DFT (r2SCAN) predicts that Na3PO3S in R3c has a formation energy of -2.07 eV atom⁻¹.
MS-PBEl predicts that H₄MnO₂F₂ in C2/m has an absorption edge at α = 10 μm⁻¹ of 6.926 eV, a 589 nm reflectivity of 4.265 %, an index of refraction at 589 nm of 1.521, an imaginary refractive index (589 nm) of 0.000, an index of refraction at 193 nm of 1.712 and an imaginary refractive index (193 nm) of 0.078.
DFT (r2SCAN) predicts that PrRuSi2 in P21/m has a C44 of 70.3 GPa, a C55 of 67.0 GPa, a C66 of 80.8 GPa, a C15 of -13.8 GPa, a C25 of 21.8 GPa and a C35 of -19.0 GPa.
DFT (r2SCAN) gives the (010) surface of Ca2CrN3 in P-1 (ending in Ca over N, from the bulk band edges) (remark: The ionisation energy lies outside the usual range, so it may be wrong) a surface ionization potential (IP) of 1.73 eV.
r²SCAN + spin-orbit coupling gives KTlB₂Cl₈ in R3̄ a spin splitting of the valence band of 0.00 meV, a valence-band spin-splitting constant of 0.00 eV Å, a magnitude of the conduction-band spin splitting of 0.00 meV and a conduction-band spin-splitting coefficient α of 0.00 eV Å.
DFT (r2SCAN) predicts that nickel hydrogencyanamide (NiC₂N₄H₂) in Pnnm has an electric field gradient (EFG) Vzz at nickel nuclei of -2.37 ×10²¹ V/m², a nickel electric field gradient (EFG) asymmetry parameter of 0.42, a modulus of the nickel nuclear quadrupole coupling e²Qq/h of 9.27 MHz, a highest NQR transition frequency for Ni of 4.77 MHz, an electric field gradient (EFG) Vzz at carbon nuclei of -3.26 ×10²¹ V/m² and a carbon electric field gradient (EFG) asymmetry parameter of 0.21.
DD-r²SCANH gives lanthanum arsenate (LaAsO₄) in I4₁/amd a calculated minimum vertical band gap of 7.525 eV.
r²SCAN with spin-orbit coupling predicts that chalcopyrite cadmium tin arsenide in I4̄2d has an E_inv (r2SCAN, negative for inverted bands) of -0.09 eV.